Calculated properties

When Bi₂NiO₅ in No. 55 is calculated with r2SCAN+U+rVV10, the magnetic moment is 0.00 μB per formula unit. We ran PBE0 on FeAl₈Si₇O₂₈ in No. 1 (remark: the magnetic order is undecided) and found that its net magnetic moment is 4.00 μB/formula unit. We ran HSEsol on Cu₂Ga₂Te₃S in No. 5 and found that its magnetic moment per formula unit is 0.00 μB. When CdGa₂SiAs₄ in No. 121 is calculated with DFT-r2SCAN, the net magnetic moment is 0.00 μB per formula unit. When (H₃O)₄RhHfF₁₂ in No. 2 is calculated with r2SCAN+rVV10 (remark: the magnetic order is undecided), the net magnetic moment is 1.00 μB per formula unit. We ran DFT-r2SCAN on ScFe₅ in No. 191 (remark: another spin order may be lower) and found that its total spin moment is 11.70 μB per formula unit. We ran r2SCAN+U on Sr₃MnO₄ in No. 69 and found that its net magnetic moment is 0.00 μB per formula unit. We ran PBE+U on MnHg₂O₃ in No. 59 and found that its net magnetic moment is 0.00 μB per formula unit. When Hf₃Mn₂Rh in No. 123 is calculated with DFT-r2SCAN, the total spin moment is 0.69 μB per formula unit. When Sc₂Fe₃Co in No. 194 is calculated with DFT-r2SCAN, the total spin moment is 6.88 μB/formula unit. When TlP₆Cl in No. 1 is calculated with DFT-r2SCAN, the net magnetic moment is 0.00 μB per formula unit. We ran DFT-PBEsol on Ta₆VSiC₄ in No. 187 (remark: another spin order may be lower) and found that its total magnetic moment per formula unit is 1.35 μB. When Bi4SeS2 in R-3m is calculated with r2SCAN+rVV10, the net magnetic moment is 0.00 μB/formula unit. We ran r2SCAN+D4 on Ag₂ZnBr₄ in No. 70 and found that its net moment is 0.00 μB/formula unit. When HfTa₂BeB₅ in No. 5 is calculated with DFT-r2SCAN, the magnetic moment is 0.00 μB/formula unit. We ran DFT-r2SCAN on Co₃Cu₃C₂ in No. 155 (remark: another spin order may be lower) and found that its magnetic moment per formula unit is 1.92 μB.